Computed values

Sc2BiO (P4/nmm, no. 129); r2SCAN; energy above the convex hull: 52 meV per atom; crystal binding energy relative to isolated atoms: 5.30 eV atom⁻¹; total DOS at the Fermi energy: 0.46 per eV per atom; band value of the electronic specific heat coefficient: 4.32 mJ/(mol K²); density ρ: 6.97 g/cm3; formation energy per atom including spin-orbit coupling: -1.986 eV atom⁻¹
MnRhO4 (I4_1md, no. 109); r2SCAN+U; energy above the convex hull: 22 meV per atom; total DOS at the Fermi energy: 0.12 per eV per atom; band value of the electronic specific heat coefficient: 1.62 mJ/(mol K²); density ρ: 6.23 g/cm3